Calculated properties

r2SCAN meta-GGA run on VAgAu4 (Pmmm, #47) finished: g(EF) = 0.44 per eV per atom
r2SCAN meta-GGA run on Sr2NiCu3Sb4 (P-4m2) finished: ρλ along the worst axis = 34.9 ×10⁻¹⁶ Ω m²
MS-B86bl run on ScPt2 (I4/mmm, #139) finished: N(E) within ~0.2 eV of EF = 0.712 states/eV per atom, average vF = 3.288 10⁵ m/s
r2SCAN+rVV10 run on tetragonal niobium tetratelluride (110) deposited on ζ-Fe2N-type ditungsten carbide (101) finished: separation work = 2.17 J/m^2, shortest distance across the interface = 2.64 Å, work function of NbTe4 minus that of W2C = -0.14 eV
r2SCAN+rVV10 with HSE06 band edges run on matlockite-type calcium hydride bromide (001)/cubic gallium arsenide (110) stack finished: VBM of CaHBr relative to GaAs = -2.37 eV, CBM of CaHBr relative to GaAs = 1.48 eV
DFT (PBEsol) run on AgIn2Te3I(010) surface (Cm, #8), 6.7 Å thick finished: conduction band minimum below the vacuum level = 4.33 eV
LAK run on NaCl-type KH finished: formation energy from the elements = -0.34 eV/atom [observed: formation enthalpy -57.82 kJ/mol (B1, 298 K)]
r2SCAN meta-GGA run on ZrO2 (Pnma, #62) finished: bulk modulus K = 168 GPa [observed: bulk modulus 332 GPa (cotunnite)]